DFT results

Calculations on SnVO4 [Cmmm] with PBEsol+DMFT at 600 K, paramagnetic yield a largest instantaneous local moment along one axis by DMFT of 1.53 μB, a paramagnet's largest lasting local moment along one axis by DMFT of 1.01 μB and a gap of the paramagnet by DMFT of 0.66 eV.